Computed values

L12 MgAg3 (Pm-3m)
functional: DFT-r2SCAN
phonon-limited resistivity along the most conductive direction at 300 K: 3.02 uOhm cm

LaMn2Ge2 (I4/mmm)
functional: DFT-PBEsol
phonon-limited resistivity along the most conductive direction at 300 K: 177.45 uOhm cm
unsigned mean current spin polarisation with phonon scattering alone: 0.00 %
maximum current spin polarization in any direction (electron–phonon scattering only): 0.00 %

Zr2MoIn (P4/mmm)
functional: DFT-PBEsol
phonon-limited resistivity along the most conductive direction at 300 K: 28.56 uOhm cm
resistivity anisotropy ρ_max/ρ_min: 1.60
Ziman resistivity ρe-ph at T = 77 K: 5.58 uOhm cm
temperature coefficient of the phonon-limited resistivity at 300 K: 0.356 % per K
Drude transport lifetime τtr at T = 300 K: 9.2 fs
plasma frequency (PBEsol): 4.03 eV